First-principles data

Formula & Space group & Functional & Result \\
\hline
NbWS4 & Cm & GFN1-xTB (tight binding) & cell volume V 195.8 Å³; number of formula units Z 2; volume per atom 16.32 Å³ \\
ordered ZrSe0.25S0.75 & C2 & SevenNet-0+D3(BJ) (machine-learned potential) & unit cell volume 290.9 Å³; number of atoms in the cell 16 \\
Cr5B3 & I4/mcm & r2SCAN & volume of the unit cell (Z = 4) 289.0 Å³; volume per atom 9.030 Å³ \\
Ta2V4RhNi & Pm & r2SCAN & volume of the conventional unit cell 113.7 Å³; number of formula units Z 1; volume per atom 14.22 Å³ \\
Ag2InSnSb2 & R3m & r2SCAN & unit-cell volume (hexagonal axes) 463.0 Å³; number of atoms in the cell 18 \\
Fe3Ni4Ga & Fmmm & r2SCAN & conventional cell volume (32 atoms) 365.4 Å³ \\
Hg2SnGeAs4 & I-4 & MACE-MPA-0+D3(BJ) (machine-learned potential) & unit-cell volume 431.6 Å³; number of formula units Z 2; volume per atom 26.97 Å³ \\
Pb2CdZnSe4 & Pm & r2SCAN & cell volume 253.0 Å³; number of formula units Z 1; volume per atom 31.63 Å³ \\